At the HSE06 hybrid DFT level, Na$_2$Se (disodium selenide) in P-3m1 shows a cell volume (Z = 1) of 94.70 Å³.
According to r²SCAN+rVV10, HfSn$_2$SeS$_3$ in Pnma has a unit cell volume of 684.3 Å³, a number of formula units Z of 4 and a volume per atom of 24.44 Å³.
At the r²SCAN+rVV10 level, ordered Hf$_{0.5}$Zr$_{1.5}$S$_3$ in C2/m shows a volume of the conventional unit cell (20 atoms) of 400.8 Å³.
At the r2SCAN meta-GGA level, intermetallic Zr$_2$Zn$_3$Ga$_3$ in Pmmm shows a unit-cell volume of 131.4 Å³ and a number of atoms in the cell of 8.
At the r2SCAN meta-GGA level, MnBGe in P21/m shows a unit cell volume of 63.75 Å³ and a number of formula units Z of 2.
At the PBE+U level, Eu$_2$Sc$_2$O$_5$ (europium scandium oxide) in Ima2 shows a unit cell volume (36 atoms) of 547.2 Å³.
According to r2SCAN meta-GGA, intermetallic HfZnAl$_2$ in I4/mmm has a cell volume of 267.5 Å³, a number of formula units Z of 4 and a volume per atom of 16.72 Å³.
At the GGA-PBE level, SiSn$_2$GeO$_8$ in Cmm2 shows a volume of the unit cell of 256.5 Å³, a number of formula units Z of 2 and a volume per atom of 10.69 Å³.